Q: What does LDA give for Sr2MgReO6 (I4/m)?
A: The magnetic moment per formula unit is 0.00 μB.

Q: What does r2SCAN give for orthorhombic Mo5B6 (Cmmm)?
A: The magnetic moment is 0.00 μB/formula unit.

Task: estimate the r2SCAN result for orthorhombic Tb3MgCd2 (Cmmm) (remark: 4f moments left out).
Answer: total spin moment per formula unit 0.00 μB

Q: What does r2SCAN give for pyrochlore Mn2Sc2O7?
A: The magnetic moment is 6.00 μB per formula unit.

Q: What does PBE give for CeRuP (I41md)?
A: The total magnetic moment per formula unit is 0.00 μB.

Q: What does r2SCAN give for tetragonal KAu4In2 (I4/mmm)?
A: The total moment μ_tot is 0.00 μB per formula unit.

Q: What does r2SCAN give for monoclinic Sc4SeS4 (C2/m)?
A: The total moment μ_tot is 0.00 μB per formula unit.

Q: What does r2SCAN give for tetragonal LuPa3N4 (P4/nmm)?
A: The magnetic moment per formula unit is 0.00 μB.

Task: estimate the r2SCAN0 result for rhombohedral cesium hexafluoroniobate (R-3).
Answer: total moment μ_tot 0.00 μB per formula unit

Q: What does r2SCAN give for hexagonal Co6RhPt (P-6m2)?
A: The net moment is 12.50 μB/formula unit.

Q: What does r2SCAN give for monoclinic K2LiBO3 (C2)?
A: The total magnetic moment is 0.00 μB per formula unit.

Q: What does r2SCAN give for rhombohedral SrHf3N4 (R-3m)?
A: The magnetic moment is 0.00 μB/formula unit.

Task: estimate the r2SCAN result for A15 V3Co.
Answer: total magnetic moment 0.00 μB/formula unit

Task: estimate the r2SCAN result for tetragonal HfTiSi (I4/mmm).
Answer: total moment μ_tot 0.00 μB per formula unit

Q: What does r2SCAN give for tetragonal AgGa5Se4S4 (P-42m)?
A: The magnetic moment is 0.00 μB per formula unit.

Task: estimate the r2SCAN result for orthorhombic TaRuAs (Pnma).
Answer: magnetic moment per formula unit 0.00 μB

Q: What does r2SCAN give for monoclinic Fe2Ir (C2/m)?
A: The net magnetic moment is 6.49 μB per formula unit.

Task: estimate the PBE result for hexagonal Zr2Fe12P7 (P-6) (remark: other calculations of this phase find no net moment).
Answer: magnetic moment per formula unit 1.11 μB

Q: What does PBE give for RePtB2 (R-3m)?
A: The magnetic moment per formula unit is 0.00 μB.

Q: What does r2SCAN give for Sc2Ge2O7 (P-1)?
A: The net magnetic moment is 0.00 μB/formula unit.

Q: What does r2SCAN+rVV10 give for Bi15TcO8Se16 (P4mm) (remark: the magnetic order is undecided)?
A: The net moment per formula unit is 4.0 μB.

Task: estimate the r2SCAN result for orthorhombic ScSbO4 (P21212).
Answer: total spin moment 0.00 μB per formula unit

Q: What does r2SCAN give for triclinic Na3LiCrO4 (P-1) (remark: another spin order may be lower)?
A: The magnetic moment per formula unit is 2.00 μB.

Q: What does r2SCAN give for orthorhombic Ti5Ge2Si2 (Cmce) (remark: the magnetic order is undecided)?
A: The magnetic moment is 0.87 μB/formula unit.